Computed values

Q: What does r2SCAN+U give for ZnNiSiO4 (space group Cmcm)?
A: The modulus of rigidity is 74.1 GPa, the elastic modulus (E) is 195 GPa, the Poisson's coefficient ν is 0.31, the ρ_calc is 5.05 g/cc, the bulk modulus (K) is 169 GPa and the universal anisotropy index (5G_V/G_R + K_V/K_R − 6) is 0.84.

Task: estimate the r²SCAN result for orthorhombic Fe2 La2 Mg1 (space group Cmmm).
Answer: modulus of rigidity 22.9 GPa, elastic modulus (E) 58.0 GPa, Poisson's coefficient ν 0.26, ρ_calc 5.44 g/cc, bulk modulus (K) 40.4 GPa and universal anisotropy index (5G_V/G_R + K_V/K_R − 6) 0.60

Q: What does r2SCAN+U give for monoclinic Ba2 Co1 O4 (space group P21/c)?
A: The modulus of rigidity is 31 GPa and the elastic modulus (E) is 81 GPa.

Task: estimate the r²SCAN result for triclinic Ag3 F14 Zr2 (space group P-1).
Answer: modulus of rigidity 20.0 GPa, elastic modulus (E) 50.7 GPa, Poisson's coefficient ν 0.27, ρ_calc 4.53 g/cc, bulk modulus (K) 33.0 GPa and universal anisotropy index (5G_V/G_R + K_V/K_R − 6) 9.6

Q: What does r²SCAN give for Ni11Ir (space group P4/mmm)?
A: The modulus of rigidity is 110 GPa and the elastic modulus (E) is 285 GPa.

Task: estimate the r²SCAN result for orthorhombic Cr1 Ir5 Ti6 (space group Cmmm).
Answer: modulus of rigidity 91.2 GPa, elastic modulus (E) 242 GPa, Poisson's coefficient ν 0.33, ρ_calc 12.3 g/cc, bulk modulus (K) 234 GPa and universal anisotropy index (5G_V/G_R + K_V/K_R − 6) 0.17

Task: estimate the r2SCAN+rVV10 result for triclinic C9H14Br5Cu2N (space group P-1).
Answer: modulus of rigidity 5.2 GPa, elastic modulus (E) 13.7 GPa, Poisson's coefficient ν 0.32, ρ_calc 2.75 g/cc, bulk modulus (K) 12.4 GPa and universal anisotropy index (5G_V/G_R + K_V/K_R − 6) 1.3

Task: estimate the r²SCAN result for Ta8W2Ru (space group C2/m).
Answer: modulus of rigidity 78.0 GPa, elastic modulus (E) 210 GPa, Poisson's coefficient ν 0.35, ρ_calc 16.9 g/cc, bulk modulus (K) 233 GPa and universal anisotropy index (5G_V/G_R + K_V/K_R − 6) 0.31